Computed values

According to revPBE, B3 beryllium telluride has a unit-cell volume (Z = 4) of 185.8 Å³.
According to HSE06 hybrid DFT, Al1 B1 N1 P1 [No. 156] has a unit-cell volume of 45.52 Å³, a number of formula units Z of 1 and a volume per atom of 11.38 Å³.
At the DFT (PBEsol) level, Hf1 O6 Pb1 Sn1 Sr1 [No. 123] shows a unit-cell volume (20 atoms) of 272.8 Å³.
According to r2SCAN meta-GGA, Al5 Rh1 Ru4 [No. 123] has a unit-cell volume of 132.4 Å³, a number of atoms in the cell of 10 and a volume per atom of 13.24 Å³.
At the r2SCAN+rVV10 level, As2 K4 Sr1 [No. 166] shows a unit-cell volume (hexagonal axes) of 908.5 Å³ and a number of atoms in the cell of 21.
According to r2SCAN meta-GGA, Al3 Au1 V12 [No. 47] has a unit-cell volume of 224.8 Å³ and a number of formula units Z of 1.
According to PET-OMAD-S (machine-learned potential), C3 Ge1 Sn4 [No. 215] has a unit-cell volume of 149.8 Å³ and a number of formula units Z of 1.
At the r2SCAN meta-GGA level, Ag1 Al1 Ga1 K1 S4 [No. 82] shows a unit-cell volume (16 atoms) of 378.4 Å³ and a volume per atom of 23.65 Å³.
According to r2SCAN meta-GGA, Mo3 O6 Rb1 S2 [No. 12] has a unit-cell volume (Z = 2) of 553.0 Å³.
According to r2SCAN+D3(BJ)-ATM, TaW6 [R-3m] has a unit-cell volume (hexagonal axes) of 337.1 Å³ and a number of formula units Z of 3.
According to DFT (PBEsol), Al1 As6 Ga3 In2 [No. 25] has a unit-cell volume (12 atoms) of 293.1 Å³.
According to r2SCAN meta-GGA, Fe8 Ni3 Pd2 Rh3 [No. 38] (remark: doubtful: it relaxed to a cell whose proportions differ from the given one's by over 8%) has a unit-cell volume of 408.6 Å³ and a number of formula units Z of 2.
At the GAM level, ordered Zr<sub>2.5</sub>Ti<sub>0.5</sub>Sn [No. 139] shows a unit-cell volume of 348.2 Å³ and a number of atoms in the cell of 16.
At the r2SCAN+U level, F6 Mn1 Rh1 [No. 2] shows a unit-cell volume (32 atoms) of 384.3 Å³.
At the MS-B86bl level, NbPt [P4/nmm] shows a unit-cell volume (Z = 2) of 66.33 Å³.
According to rVV10, Kr [Fm-3m] has a unit-cell volume (4 atoms) of 169.0 Å³.
At the r2SCAN+rVV10 level, rutile titania shows a unit-cell volume of 62.02 Å³ and a number of formula units Z of 2.
According to MACE-MPA-0 (machine-learned potential), Ba1 O3 Sb1 [No. 12] has a unit-cell volume (Z = 4) of 319.2 Å³ and a volume per atom of 15.96 Å³.
According to r2SCAN meta-GGA, In2 Ti5 [No. 11] has a unit-cell volume (Z = 4) of 516.6 Å³.
At the r2SCAN meta-GGA level, As1 Ca3 Pt8 [No. 160] shows a unit-cell volume (hexagonal axes) of 679.3 Å³ and a number of formula units Z of 3.
According to r2SCAN meta-GGA, Al13 P2 [No. 166] has a unit-cell volume (hexagonal axes) of 1095 Å³ and a number of formula units Z of 3.
According to DFT (PBE), Ag1 Al1 Cl6 K2 [No. 225] has a unit-cell volume (40 atoms) of 1045 Å³ and a volume per atom of 26.12 Å³.
At the r2SCAN meta-GGA level, Mn5 Nb2 Ti3 [No. 164] shows a unit-cell volume (30 atoms) of 436.2 Å³.
At the r2SCAN meta-GGA level, B1 lead(II) telluride shows a unit-cell volume (8 atoms) of 277.7 Å³.
According to r2SCAN meta-GGA, Ru2 Sc3 Zn1 [No. 123] has a unit-cell volume of 102.5 Å³ and a number of atoms in the cell of 6.
At the HSE06 hybrid DFT level, Cd2 Mg3 S6 Zn1 [No. 8] shows a unit-cell volume (24 atoms) of 555.1 Å³ and a volume per atom of 23.13 Å³.
According to r2SCAN meta-GGA, Mn3 O2 Ra2 Sb2 [No. 139] has a unit-cell volume (18 atoms) of 417.4 Å³.
According to PET-OMat-S (machine-learned potential), HfZr2NbO8 [Pmm2] has a unit-cell volume (Z = 1) of 135.9 Å³.
At the HSE06+D3 level, strontium dihydroxide [No. 62] shows a unit-cell volume of 225.0 Å³, a number of formula units Z of 4 and a volume per atom of 11.25 Å³.
According to r2SCAN meta-GGA, Al2 Pt1 Rh1 [No. 119] has a unit-cell volume (8 atoms) of 112.6 Å³.
According to PET-MAD-S 1.6 (machine-learned potential), Rb1 S2 Y1 [No. 166] has a unit-cell volume (hexagonal axes, Z = 3) of 329.3 Å³.
According to r2SCAN meta-GGA, K2 La8 O8 Te5 [No. 139] has a unit-cell volume (Z = 2) of 1099 Å³.